Calculated properties

compound	space group	functional	result
CrMn2As4	C2/m	r²SCAN	mean Bader effective charge QB of Cr 0.96 e; mean Bader effective charge QB of Mn 0.84 e; mean Bader effective charge QB of As -0.66 e
triclinic C16H12F6N2O2Pd	No. 2	r2SCAN+rVV10	mean Bader effective charge QB of N -1.24 e; mean Bader effective charge QB of H 0.07 e; mean Bader effective charge QB of Pd 0.92 e; mean Bader effective charge QB of C 0.44 e; mean Bader effective charge QB of O -1.14 e; mean Bader effective charge QB of F -0.68 e
monoclinic intermetallic Mg16AgZn12	No. 8	r²SCAN	mean Bader effective charge QB of Mg 1.43 e; mean Bader effective charge QB of Ag -2.01 e; mean Bader effective charge QB of Zn -1.73 e
orthorhombic intermetallic La2FeIr2	No. 71	r²SCAN	mean Bader effective charge QB of La 1.39 e; mean Bader effective charge QB of Fe 0.25 e; mean Bader effective charge QB of Ir -1.52 e
tetragonal intermetallic Mg2RhAu	No. 123	r²SCAN	mean Bader effective charge QB of Mg 1.60 e; mean Bader effective charge QB of Rh -1.71 e; mean Bader effective charge QB of Au -1.49 e
tetragonal intermetallic TaNb2Zn	No. 123	r²SCAN	mean Bader effective charge QB of Ta -0.06 e; mean Bader effective charge QB of Nb 0.37 e; mean Bader effective charge QB of Zn -0.69 e
CsYMnTe3	Cmcm	r2SCAN+rVV10	mean Bader effective charge QB of Cs 0.79 e; mean Bader effective charge QB of Y 1.87 e; mean Bader effective charge QB of Mn 0.89 e; mean Bader effective charge QB of Te -1.18 e
monoclinic NpS2Cl2	No. 12	r2SCAN+rVV10	mean Bader effective charge QB of Np 2.12 e; mean Bader effective charge QB of S -0.41 e; mean Bader effective charge QB of Cl -0.65 e
monoclinic K5LiGe2O7	No. 14	r²SCAN	mean Bader effective charge QB of K 0.84 e; mean Bader effective charge QB of Li 0.89 e; mean Bader effective charge QB of Ge 2.35 e; mean Bader effective charge QB of O -1.40 e
Hf5Fe4In	P4/mmm	r²SCAN	mean Bader effective charge QB of Hf 1.19 e; mean Bader effective charge QB of Fe -1.28 e; mean Bader effective charge QB of In -0.86 e
Na2(OH)I	P21/m	r²SCAN	mean Bader effective charge QB of Na 0.87 e; mean Bader effective charge QB of O -1.42 e; mean Bader effective charge QB of H 0.52 e; mean Bader effective charge QB of I -0.85 e
monoclinic Rb3Ac2PaTe6 (rubidium actinium protactinium telluride)	No. 12	r2SCAN+rVV10	mean Bader effective charge QB of Rb 0.78 e; mean Bader effective charge QB of Ac 1.89 e; mean Bader effective charge QB of Pa 1.85 e; mean Bader effective charge QB of Te -1.33 e
orthorhombic intermetallic Ti4Fe3Ni	No. 47	r²SCAN	mean Bader effective charge QB of Ti 1.26 e; mean Bader effective charge QB of Fe -1.25 e; mean Bader effective charge QB of Ni -1.31 e
tetragonal Sr2NiAl4Ge2 (strontium nickel aluminum germanide)	No. 139	r²SCAN	mean Bader effective charge QB of Sr 1.26 e; mean Bader effective charge QB of Ni -3.71 e; mean Bader effective charge QB of Al 1.45 e; mean Bader effective charge QB of Ge -2.30 e
monoclinic CoGa2Br6Cl2	No. 12	r2SCAN+U+rVV10	mean Bader effective charge QB of Co 1.19 e; mean Bader effective charge QB of Ga 1.46 e; mean Bader effective charge QB of Br -0.48 e; mean Bader effective charge QB of Cl -0.61 e
orthorhombic NiCo2O6 (nickel cobalt oxide)	No. 64	r2SCAN+U+rVV10	mean Bader effective charge QB of Ni 1.55 e; mean Bader effective charge QB of Co 1.68 e; mean Bader effective charge QB of O -0.82 e
triclinic C10H10FNO3S	No. 2	r2SCAN+rVV10	mean Bader effective charge QB of C 0.31 e; mean Bader effective charge QB of H 0.14 e; mean Bader effective charge QB of O -1.24 e; mean Bader effective charge QB of N -1.36 e; mean Bader effective charge QB of S 1.25 e; mean Bader effective charge QB of F -0.69 e
orthorhombic intermetallic MgAg5Au6	No. 65	r²SCAN	mean Bader effective charge QB of Mg 1.64 e; mean Bader effective charge QB of Ag 0.15 e; mean Bader effective charge QB of Au -0.40 e
tetragonal intermetallic Mg2TaPt9	No. 123	r²SCAN	mean Bader effective charge QB of Mg 1.66 e; mean Bader effective charge QB of Ta 1.88 e; mean Bader effective charge QB of Pt -0.58 e
CsYZnSe3	Cmcm	r2SCAN+rVV10	mean Bader effective charge QB of Cs 0.81 e; mean Bader effective charge QB of Y 1.97 e; mean Bader effective charge QB of Zn 0.73 e; mean Bader effective charge QB of Se -1.17 e
monoclinic SrCa3Ru4O12 (strontium calcium ruthenium oxide)	No. 6	r²SCAN	mean Bader effective charge QB of Sr 1.61 e; mean Bader effective charge QB of Ca 1.61 e; mean Bader effective charge QB of Ru 1.83 e; mean Bader effective charge QB of O -1.15 e
triclinic C11H11ClN2O3	No. 2	r2SCAN+rVV10	mean Bader effective charge QB of C 0.40 e; mean Bader effective charge QB of H 0.08 e; mean Bader effective charge QB of O -1.04 e; mean Bader effective charge QB of N -0.92 e; mean Bader effective charge QB of Cl -0.26 e
tetragonal Ta5Cu4Ge4 (tantalum copper germanide)	No. 87	r²SCAN	mean Bader effective charge QB of Ta 0.93 e; mean Bader effective charge QB of Cu -0.13 e; mean Bader effective charge QB of Ge -1.03 e
tetragonal intermetallic LaZnBi2	No. 129	r2SCAN+rVV10	mean Bader effective charge QB of La 1.44 e; mean Bader effective charge QB of Zn -0.08 e; mean Bader effective charge QB of Bi -0.68 e